Computed values

Q: What does r²SCAN give for K6AuH2F3 [C2/m]?
A: The energy offset between the first and second valence bands is 0.01 eV.

Q: What does r2SCAN+rVV10 give for monoclinic potassium thulium bismuth sulfide (K₃TmBi₂S₆) [C2/m]?
A: The energy offset between the first and second valence bands is 0.24 eV.

Q: What does r²SCAN give for pyrite-type CdO₂?
A: The energy offset between the first and second valence bands is 0.00 eV.

Task: estimate the r2SCAN+rVV10 result for tetragonal cesium potassium calcium iodide (CsKCaI₄) [I4mm].
Answer: energy offset between the first and second valence bands 0.03 eV

Task: estimate the r2SCAN+rVV10 result for monoclinic Sr₄Te₂SeS [P2/m].
Answer: energy offset between the first and second valence bands 0.00 eV

Q: What does r²SCAN give for monoclinic strontium scandium tantalum sulfide (Sr₂ScTaS₆) [P2₁/c]?
A: The energy offset between the first and second valence bands is 0.00 eV.

Task: estimate the r²SCAN result for orthorhombic barium vanadium nitride (BaVN₂) [Cmce].
Answer: energy offset between the first and second valence bands 0.24 eV

Task: estimate the r²SCAN result for cubic lanthanum iridium fluoride (LaIrF₆) [Fm3̄m].
Answer: energy offset between the first and second valence bands 0.00 eV

Q: What does r²SCAN give for monoclinic strontium tantalum oxide (Sr₂Ta₂O₇) [C2/m]?
A: The energy offset between the first and second valence bands is 0.11 eV.

Q: What does r2SCAN+rVV10 give for trigonal rubidium strontium lanthanum bromide (RbSrLaBr₆) [P3̄1c]?
A: The energy offset between the first and second valence bands is 0.00 eV.

Q: What does r²SCAN give for tetragonal Ti₂GeO₆ [P4₂/mnm]?
A: The energy offset between the first and second valence bands is 0.33 eV.

Task: estimate the r²SCAN result for trigonal strontium indium gallium fluoride (SrInGaF₆) [P312].
Answer: energy offset between the first and second valence bands 2.70 eV

Q: What does r²SCAN give for monoclinic cesium rubidium neptunium oxide (Cs₃Rb₂NpO₆) [C2/m]?
A: The energy offset between the first and second valence bands is 0.01 eV.

Task: estimate the r²SCAN result for Ca2YTaN4 [P2/m].
Answer: energy offset between the first and second valence bands 0.11 eV

Task: estimate the r2SCAN+rVV10 result for orthorhombic beryllium bromide (BeBr₂) [Ibam].
Answer: energy offset between the first and second valence bands 0.32 eV

Q: What does r2SCAN+rVV10 give for orthorhombic intermetallic Na₃AlBi₂ [Ibam]?
A: The energy offset between the first and second valence bands is 0.04 eV.